{"compound": "FeC2N2S2", "space_group": "C2/m", "method": "DFT-r2SCAN", "remark": "not the ground state", "magnetic moment [μB/formula unit]": 4.00}
{"compound": "ReZrSe4", "space_group": "Cmmm", "method": "r²SCAN+SOC", "remark": "another spin order may be lower", "magnetic moment per formula unit [μB]": 1.77}
{"compound": "CoLaC", "space_group": "P42/mmc", "method": "DFT-PBEsol", "M_tot [μB per formula unit]": 0.00}
{"compound": "PdSmP", "space_group": "P63/mmc", "method": "DFT-r2SCAN", "remark": "other calculations of this phase find no net moment", "net moment [μB/formula unit]": 5.43}
{"compound": "Ba2TiVS6", "space_group": "P-3m1", "method": "DFT-r2SCAN", "remark": "other calculations of this phase find no net moment", "M_tot [μB per formula unit]": 0.50}
{"compound": "Mn16Ge3SbTe8", "space_group": "Cmmm", "method": "DFT-r2SCAN", "net magnetic moment [μB per formula unit]": 0.00}
{"compound": "CrNaS2", "space_group": "Fd-3m", "method": "DFT-PBE", "total magnetic moment [μB/formula unit]": 3.0}
{"compound": "VOCl", "space_group": "Pmmn", "method": "DFT-HSE06", "remark": "other calculations of this phase find no net moment", "magnetic moment per formula unit [μB]": 2.00}
{"compound": "NaFeCr2O8", "space_group": "C2/m", "method": "r²SCAN+U", "net magnetic moment [μB/formula unit]": 0.00}
{"compound": "ZnLaCsTe3", "space_group": "Cmcm", "method": "DFT-r2SCAN", "net magnetic moment [μB/formula unit]": 0.00}
{"compound": "C2NSCl2F", "space_group": "P212121", "method": "r²SCAN+D4", "magnetic moment [μB per formula unit]": 0.00}
{"compound": "Tl3VS4", "space_group": "I-43m", "method": "r²SCAN+rVV10", "magnetic moment per formula unit [μB]": 0.00}
{"compound": "OsC2O2I3", "space_group": "P1", "method": "r²SCAN+D3", "total spin moment [μB per formula unit]": 0.00}
{"compound": "Sr3B2O6", "space_group": "C2/m", "method": "DFT-r2SCAN", "net magnetic moment [μB per formula unit]": 0.00}
{"compound": "Pt2Y7Se2", "space_group": "Imm2", "method": "DFT-r2SCAN", "magnetic moment per formula unit [μB]": 0.00}
{"compound": "In4Ir3CoFe4Ti4", "space_group": "P-43m", "method": "DFT-PBEsol", "total magnetic moment per formula unit [μB]": 0.3}